DFT (r2SCAN) gives Sr2Pb [Pnma] a unit cell volume of 469.4 Å³ and a number of formula units Z of 4.
DFT (r2SCAN) gives Al4AgCoRu3 [Fmm2] a unit cell volume of 500.1 Å³ and a number of atoms in the cell of 36.
PBE+D3(BJ) gives MoWTa2Se8 [P3m1] a unit cell volume of 246.5 Å³, a number of formula units Z of 1 and a volume per atom of 20.54 Å³.
DFT (r2SCAN) predicts that Zn7BaS8 [P-4m2] has a unit cell volume (Z = 2) of 659.8 Å³ and a volume per atom of 20.62 Å³.
HSE06+D3 gives TaHfN3 [Pnma] a unit cell volume (20 atoms) of 203.2 Å³.
DFT (r2SCAN) gives SnAu12Ag3 [P4/mmm] a unit cell volume of 285.0 Å³ and a number of formula units Z of 1.
r2SCAN+rVV10 predicts that Tl3AsSe3 [Cm] has a unit cell volume (Z = 2) of 430.1 Å³ and a volume per atom of 30.72 Å³.
DFT (r2SCAN) predicts that Ga2AgTi [I-4m2] has a unit cell volume (Z = 2) of 130.0 Å³.
MACE-MPA-0 (machine-learned potential) gives PdHf5 [P4/mmm] a unit cell volume (6 atoms) of 125.5 Å³.
r2SCAN50 predicts that MnZnF4 [P-1] (remark: not the ground state) has a unit cell volume (Z = 4) of 282.7 Å³ and a volume per atom of 11.78 Å³.
DFT (r2SCAN) predicts that SnCd3Cu6Ge2S12 [I-42m] has a unit cell volume of 971.5 Å³, a number of atoms in the cell of 48 and a volume per atom of 20.24 Å³.
DFT (r2SCAN) gives LiNa4Cl5 [C2/m] a unit cell volume of 420.0 Å³ and a number of formula units Z of 2.